Simulation summary

Formula & Space group & Theory & Result \\
\hline
orthorhombic ordered Ta$_{0.875}$Nb$_{0.125}$ & Pmmm & PBEsol & unit-cell volume 141.3 Å³; number of atoms in the cell 8 \\
orthorhombic scandium hafnium silicide (Sc$_{3}$Hf$_{2}$Si$_{4}$) & Pnma & r²SCAN & unit cell volume 664.6 Å³; number of atoms in the cell 36 \\
tetragonal lead strontium zirconium oxide (PbSrZr$_{2}$O$_{6}$) & P4mm & SevenNet-0 (machine-learned potential) & unit cell volume 150.5 Å³; number of formula units Z 1 \\
orthorhombic thallium vanadium oxide (Tl$_{3}$VO$_{4}$) & Imm2 & PBEsol & unit cell volume 304.4 Å³; number of formula units Z 2; volume per atom 19.02 Å³ \\
tetragonal intermetallic Ti$_{4}$WRu$_{3}$ & P4/mmm & PBEsol & cell volume 115.9 Å³; number of formula units Z 1 \\
cubic SrZrO3 & Pm-3m & PBE & unit cell volume (5 atoms) 72.62 Å³ \\
cubic Sr$_{3}$S$_{2}$F$_{2}$ & I2$_{1}$3 & r²SCAN & conventional cell volume 740.3 Å³; number of atoms in the cell 28 \\
tetragonal intermetallic V$_{2}$NbGa$_{2}$ & P4/mbm & PBEsol & unit-cell volume (Z = 2) 146.2 Å³ \\
V5Ni & Cmmm & PBEsol & unit cell volume 149.2 Å³; number of atoms in the cell 12 \\
tetragonal SnGeO$_{4}$ & P$\bar{4}$2$_{1}$m & PET-OMAD-S (machine-learned potential) & unit cell volume 129.1 Å³; number of formula units Z 2; volume per atom 10.76 Å³ \\
RbAg3SeS & C2/m & r²SCAN & volume of the unit cell 578.4 Å³; number of formula units Z 4; volume per atom 24.10 Å³ \\
rock salt TaC & Fm$\bar{3}$m & MS-PBEl & volume of the unit cell 88.58 Å³; number of atoms in the cell 8; volume per atom 11.07 Å³ \\
rhombohedral intermetallic LaPd$_{2}$In & R$\bar{3}$m & optB88-vdW & unit cell volume (hexagonal axes) 272.4 Å³; number of atoms in the cell 12 \\
trigonal W$_{3}$ZrS$_{3}$Se$_{5}$ & P3m1 & PBE+D3(BJ) & unit cell volume 238.4 Å³; number of formula units Z 1; volume per atom 19.87 Å³ \\
monoclinic Co$_{2}$NiSi$_{3}$P$_{6}$ & C2 & r²SCAN & conventional cell volume (Z = 2) 397.1 Å³ \\
rhombohedral VSiC$_{2}$ & R3m & PBEsol & conventional cell volume (hexagonal axes) 129.9 Å³; number of atoms in the cell 12; volume per atom 10.82 Å³ \\